Calculated properties

r2SCAN run on SrCaZn2Si2 in P-3m1 finished: energy above hull = 0.0 meV/atom, cohesive energy = 3.22 eV/atom, states at Fermi level = 0.16 per eV per atom, unenhanced Sommerfeld coefficient = 2.28 mJ/(mol K²), density = 3.89 g/cm³
r2SCAN+rVV10 run on NbI5Br in Cm, no. 8 finished: energy above hull = 118 meV/atom, cohesive energy = 2.63 eV/atom, states at Fermi level = 0.08 per eV per atom, unenhanced Sommerfeld coefficient = 1.33 mJ/(mol K²), density = 4.33 g/cm³, formation energy with spin-orbit coupling = -0.412 eV/atom
r2SCAN run on BaCuSn3 in I4mm, no. 107 finished: energy above hull = 0.0 meV/atom, cohesive energy = 3.56 eV/atom, states at Fermi level = 0.25 per eV per atom, unenhanced Sommerfeld coefficient = 2.95 mJ/(mol K²), density = 6.87 g/cm³, formation energy with spin-orbit coupling = -0.422 eV/atom
r2SCAN run on LaMg3Ag2 in P6/mmm, no. 191 finished: energy above hull = 0.0 meV/atom, cohesive energy = 2.70 eV/atom, states at Fermi level = 0.63 per eV per atom, unenhanced Sommerfeld coefficient = 8.88 mJ/(mol K²), density = 5.09 g/cm³
r2SCAN run on Ta3Nb13 in Amm2, no. 38 finished: energy above hull = 0.0 meV/atom, cohesive energy = 6.72 eV/atom, states at Fermi level = 1.35 per eV per atom, unenhanced Sommerfeld coefficient = 50.9 mJ/(mol K²), density = 10.08 g/cm³, formation energy with spin-orbit coupling = -0.004 eV/atom
r2SCAN run on Sr2PdCu3Sn4 in P-4m2, no. 115 finished: energy above hull = 31 meV/atom, cohesive energy = 3.68 eV/atom, states at Fermi level = 0.42 per eV per atom, unenhanced Sommerfeld coefficient = 9.8 mJ/(mol K²), density = 7.00 g/cm³, formation energy with spin-orbit coupling = -0.441 eV/atom
r2SCAN run on Sc3Ge2 in R-3, no. 148 finished: energy above hull = 76 meV/atom, cohesive energy = 4.82 eV/atom, states at Fermi level = 0.58 per eV per atom, unenhanced Sommerfeld coefficient = 6.85 mJ/(mol K²), density = 4.45 g/cm³
r2SCAN run on MnCuGaAl in Pmmm, no. 47 finished: energy above hull = 18 meV/atom, cohesive energy = 3.61 eV/atom, states at Fermi level = 0.34 per eV per atom, unenhanced Sommerfeld coefficient = 3.16 mJ/(mol K²), density = 6.68 g/cm³
r2SCAN run on RhPd2Pt in P6_3/mmc, no. 194 finished: energy above hull = 47 meV/atom, cohesive energy = 4.81 eV/atom, states at Fermi level = 1.25 per eV per atom, unenhanced Sommerfeld coefficient = 11.76 mJ/(mol K²), density = 14.31 g/cm³, formation energy with spin-orbit coupling = 0.022 eV/atom
r2SCAN run on Pd8Al2Se in P4/mmm, no. 123 finished: energy above hull = 11 meV/atom, cohesive energy = 4.41 eV/atom, states at Fermi level = 0.27 per eV per atom, unenhanced Sommerfeld coefficient = 6.9 mJ/(mol K²), density = 9.76 g/cm³
r2SCAN run on Mg5Ga3 in I4/mcm, no. 140 finished: energy above hull = 29 meV/atom, cohesive energy = 2.26 eV/atom, states at Fermi level = 0.33 per eV per atom, unenhanced Sommerfeld coefficient = 6.24 mJ/(mol K²), density = 3.42 g/cm³
r2SCAN run on Ca3Rh2Ga4 in C2/m, no. 12 finished: energy above hull = 61 meV/atom, cohesive energy = 3.81 eV/atom, states at Fermi level = 0.39 per eV per atom, unenhanced Sommerfeld coefficient = 8.28 mJ/(mol K²), density = 5.32 g/cm³
r2SCAN run on Ba2PdOsO6 in C2/m, no. 12 finished: energy above hull = 47 meV/atom, cohesive energy = 5.21 eV/atom, states at Fermi level = 0.06 per eV per atom, unenhanced Sommerfeld coefficient = 1.4 mJ/(mol K²), density = 7.52 g/cm³, formation energy with spin-orbit coupling = -1.882 eV/atom
r2SCAN run on LaY2Cu2Ga2 in R-3m, no. 166 finished: energy above hull = 72 meV/atom, cohesive energy = 4.11 eV/atom, states at Fermi level = 0.39 per eV per atom, unenhanced Sommerfeld coefficient = 6.37 mJ/(mol K²), density = 6.09 g/cm³
r2SCAN run on ScMoSi in Pnma finished: energy above hull = 0.0 meV/atom, cohesive energy = 5.44 eV/atom, states at Fermi level = 0.50 per eV per atom, unenhanced Sommerfeld coefficient = 3.51 mJ/(mol K²), density = 5.54 g/cm³
r2SCAN run on Li2U2ZrS6 in C2/m finished: energy above hull = 66 meV/atom, cohesive energy = 5.17 eV/atom, states at Fermi level = 0.13 per eV per atom, unenhanced Sommerfeld coefficient = 3.4 mJ/(mol K²), density = 5.19 g/cm³, formation energy with spin-orbit coupling = -1.751 eV/atom